Simulation summary

Calculations on HfGeO4 in C2/m with DFT (PBEsol) yield an onset of strong absorption (10 per μm) of 4.687 eV, a reflectance at 589 nm of 12.20 %, a refractive index at 589 nm of 2.074, an extinction coefficient at 589 nm of 0.000, a refractive index at 193 nm of 2.525 and an extinction coefficient at 193 nm of 1.007.

With DFT (r2SCAN), we obtain for Mg2AsH in P21/m a mean electron effective mass of 0.41 electron masses.

Calculations on Sr5CaTe6 in C2/m with r2SCAN+SOC yield a valence split off energy of 0.85 eV, a valence spin splitting of 0.00 meV, a valence spin splitting coefficient α of 0.00 eV Å, a conduction spin splitting of 0.00 meV and a conduction spin splitting coefficient α of 0.00 eV Å.

With DFT (r2SCAN), we obtain for Ca3Cu2Ge4 in C2/m an elastic constant (C46) of -8.7 GPa.

With r2SCAN+rVV10, we obtain for non-crystalline C:H (58 at.% C and 42 at.% H, 1.526 g/cm3) (remark: a learned potential made the glass) a pressure of 1.8 GPa.

With hybrid DFT (HSE06), we obtain for CaMgSe2 in Cmcm a volume of 25.6 Å³ per atom.

With DFT (r2SCAN), we obtain for NbO2F in Imma a formation energy of -3.02 eV per atom.

Calculations on amorphous Mo38Si31W18Ni13 with DFT (r2SCAN) (remark: a learned potential made the glass) yield a density of 10.0 g/cm³.

Calculations on La3InO6 in Cmc21 (absolute temperature 600 K) with DFT (r2SCAN) yield a lattice thermal conductivity within one 100 nm grain (a) of 1.5 W/(m K), a lattice thermal conductivity within one 100 nm grain (b) of 1.4 W/(m K) and a lattice thermal conductivity within one 100 nm grain (c) of 1.7 W/(m K).

With DFT (r2SCAN), we obtain for the (100) ZrCoP surface in Pnma (outermost layer Zr, subsurface Co) a tensile surface stress averaged over directions of 0.5 N/m.

With DFT (PBEsol), we obtain for W5Ta4 in C2/m a bulk modulus of 269 GPa.

Calculations on F on O's site in Sr2PO3N in Pnma (site 4c at 0.5 0.25 0.57, in the growth that favours it most) with r2SCAN with HSE06 band edges yield a formation energy with Fermi level in mid gap of 1.83 eV.

With DFT (r2SCAN), we obtain for the (100) InAl4As3Sb2 surface in C2 (slab thickness = 9.4 Å) (remark: doubtful: this method may have relaxed the cell to another structure than the given one) a surface ionization energy of 5.04 eV.

With DFT (r2SCAN), we obtain for Y4CoBi in C2/c a Curie temperature of 290 K, a mean field temperature of 432 K, a Curie Weiss temperature of 432 K and a magnon bandwidth of 255 meV.

With r2SCAN with HSE06 band edges, we obtain for Cr_Cu in CuAlGeS4 in I-4 (remark: further charges may be stable) a zero phonon line (electron capture at charge +1) of 1.58 eV, a relaxation energy (electron capture at charge +1) of 0.25 eV, a mean phonon energy (electron capture at charge +1) of 33 meV, a lower bound on the Huang Rhys factor (electron capture at charge +1) of 7.5, a classical barrier to nonradiative capture (electron capture at charge +1) of 1.76 eV and an emission peak if radiative (electron capture at charge +1) of 1.33 eV.

Calculations on V_Cl in RbZn(HSeO3)2Cl in P2/c (at the chemical potential limit most favorable to the defect) with r2SCAN with HSE06 band edges yield a formation energy with Fermi level at valence band top (charge +1) of -1.33 eV, a formation energy with Fermi level at valence band top (charge 0) of 2.85 eV and a formation energy with Fermi level at valence band top (charge -1) of 7.10 eV.

Calculations on Cs2Rb2HgSb2 in R-3m with r2SCAN+rVV10 yield a volume of 51.0 Å³ per atom.

Calculations on Ba2V2Se2OF2 in I4/mmm with MACE-MPA-0 (machine-learned potential) (remark: not the ground state) yield a bulk modulus of 83 GPa.

Calculations on Hf3IrAl3Ge2 in P-62m with DFT (r2SCAN) yield a wavelength (dip in reflectance) of 460 nm and a reflectance (dip in reflectance) of 44 %.

Calculations on Sr2CaPt4Sn3 in P-4m2 with DFT (r2SCAN) yield a permittivity at 633 nm (ε1) of -2.0 and a permittivity at 633 nm (ε2) of 9.6.

With r2SCAN+rVV10, we obtain for C12H19Cl3O2 in P21 an electron mass (along b) of 5.5 m_e and an electron mass (along a) of 16 m_e.

With r2SCAN+rVV10, we obtain for a film of TiS3(10-1) (P21/m) on Ca3WO6(10-1) (P21/c) a work of separation of 0.74 J/m², a shortest distance across of 1.80 Å and an interface dipole of 0.80 eV.

Calculations on Cs2Sr2NpO6 in C2/m with DFT (r2SCAN) yield a distance to the next valence band of its spin of 0.91 eV and a distance to the valence top of the other spin of 0.82 eV.

With DFT (r2SCAN), we obtain for Ni2Pt2SnSi in P4mm a permittivity at 633 nm (ε1) of -1.7 and a permittivity at 633 nm (ε2) of 20.